Calculations on KNbO3 (space group Amm2) with DFT-r2SCAN yield a unit cell volume (Z = 2) of 130.1 Å³.